DFT results

| crystal | space group | functional | result |
|---|---|---|---|
| MnS2 (manganese disulfide) | Pa-3, No. 205 | MACE-MPA-0 (machine-learned potential) | cell volume V 164.2 Å³; number of atoms in the cell 12 |
| LaTeF | C2/m, No. 12 | r2SCAN meta-GGA | unit-cell volume (Z = 4) 345.8 Å³ |
| In4HfC4 | P-3m1, No. 164 | r2SCAN meta-GGA | unit-cell volume 284.0 Å³; number of formula units Z 2 |
| RhIrCa2Si2 | P2_1/m, No. 11 | DFT (PBEsol) | unit cell volume (Z = 2) 230.5 Å³ |
| ordered Ta0.75Nb0.25 | Cmcm, No. 63 | r2SCAN meta-GGA | volume of the conventional unit cell (16 atoms) 288.8 Å³ |
| c-boron arsenide | - | PBE+D4 | cell volume V 108.3 Å³; number of atoms in the cell 8; volume per atom 13.53 Å³ |
| Zn7Sn3 | C2/m | PET-OMat-S (machine-learned potential) | cell volume (Z = 2) 400.0 Å³ |
| U2La2S9 | Pmma, No. 51 | r2SCAN meta-GGA | cell volume (26 atoms) 559.5 Å³ |
| TmHF2 | Pnma | r2SCAN meta-GGA | volume of the conventional unit cell 181.6 Å³; number of atoms in the cell 16 |
| HfTaSe4 | P2/m, No. 10 | PBE+D3(BJ) | volume of the conventional unit cell (Z = 1) 134.4 Å³ |
| Co6Ge2B | Amm2 | r2SCAN meta-GGA | unit cell volume (18 atoms) 192.6 Å³ |
| B2NP | P3m1, No. 156 | GFN1-xTB (tight binding) | unit cell volume 120.0 Å³; number of formula units Z 3 |
| SnRh | P6_3/mmc, No. 194 | SCAN | unit-cell volume 75.55 Å³; number of atoms in the cell 4; volume per atom 18.89 Å³ |
| Ga3V4Nb2N3 | C2/c, No. 15 | r2SCAN meta-GGA | conventional cell volume (48 atoms) 586.1 Å³ |
| Hf2TiSiO8 | I-4m2 | SevenNet-l3i5+D3(BJ) (machine-learned potential) | volume of the conventional unit cell (24 atoms) 275.3 Å³ |
| ordered Ga0.4Al0.3In0.3P0.4Sb0.6 | Cm, No. 8 | DFT (PBEsol) | cell volume (40 atoms) 1070 Å³ |
| MnCuOF2 | C2/m, No. 12 | r2SCAN+rVV10 | unit cell volume 246.2 Å³; number of formula units Z 4 |
| Hg3Ti9CN2 | P-3m1, No. 164 | DFT (PBEsol) | volume of the conventional unit cell 213.7 Å³; number of formula units Z 1; volume per atom 14.24 Å³ |
| AlNaK2P2 | Ibam, No. 72 | r2SCAN+rVV10 | unit cell volume 591.8 Å³; number of atoms in the cell 24 |
| ZrCo2Si2 | I4/mmm, No. 139 | r2SCAN meta-GGA | volume of the conventional unit cell 132.8 Å³; number of formula units Z 2 |
| TiC | P63mc | DFT (PBE) | volume of the conventional unit cell (8 atoms) 95.38 Å³ |
| wurtzite zinc oxide | P6_3mc, No. 186 | rigid-ion Morse (force field) | unit cell volume 46.52 Å³; number of formula units Z 2; volume per atom 11.63 Å³ |
| VCaAsBr | Pmm2, No. 25 | DFT (PBEsol) | cell volume V 96.18 Å³; number of atoms in the cell 4 |
| CaAg2AlS4 | I-42m | r2SCAN meta-GGA | cell volume (Z = 2) 333.6 Å³ |
| Cd2Na2SSe2 | C2/m, No. 12 | DFT (PBEsol) | cell volume (Z = 2) 367.1 Å³ |
| RbKHgSb | P-6m2 | r2SCAN meta-GGA | cell volume V (8 atoms) 311.3 Å³ |
| TiZn2 | P63/mmc | SevenNet-0 (machine-learned potential) | volume of the conventional unit cell 182.7 Å³; number of atoms in the cell 12; volume per atom 15.22 Å³ |
| PbCdGe2P4 | I-4, No. 82 | PET-OMAD-S (machine-learned potential) | unit cell volume (16 atoms) 378.3 Å³; volume per atom 23.65 Å³ |
| ZrGeSi | F222, No. 22 | r2SCAN+rVV10 | unit cell volume (Z = 8) 412.7 Å³ |
| BiWTi2Zr4 | Amm2, No. 38 | r2SCAN+SOC | unit cell volume 332.9 Å³; number of formula units Z 2 |
| YZrSb | I4/mmm | PET-OMat-S (machine-learned potential) | cell volume V (12 atoms) 304.3 Å³ |
| cubic TaBiBa2O6 | - | revTPSS | unit cell volume 640.1 Å³; number of formula units Z 4 |